DFT results

formula & space group & theory & result \\
\hline
RbMg(CO3)F & P-62m, No. 189 & r²SCAN & cell volume V 277.0 Å³; number of formula units Z 3 \\
Fe2Zn & P-3m1, No. 164 & r²SCAN & cell volume 36.21 Å³; number of formula units Z 1 \\
KGaSnO4 & P6_3, No. 173 & LDA & unit cell volume 236.4 Å³; number of formula units Z 2; volume per atom 16.88 Å³ \\
Y2CN2O2 & P6_3/mmc, No. 194 & PBEsol & volume of the conventional unit cell (14 atoms) 191.3 Å³ \\